First-principles data

orthorhombic Ca4Ni3Ga (Pmm2) was studied in r²SCAN, where its unscreened plasma energy of free electrons equals 3.12 eV, its least unscreened plasma energy over polarisations equals 1.41 eV, its lowest plasmon equals 7.05 eV, its plasmonic quality −ε1/ε2 at 633 nm equals 0.27, its sunlight absorbed by an opaque piece equals 42 % and its daylight through a 10 nm film equals 33 %.
Within r2SCAN+rVV10, trigonal pentavanadium octasulfide (P312) is found to have an energy of formation of -1.19 eV/atom.
monoclinic SrCa3Mg4Si8O24 (P2) was studied in HSE, where its computed band gap equals 7.03 eV.
trigonal Mg2VO3 (P-3m1) was studied in PBEsol+U, where its static permittivity equals 10.1.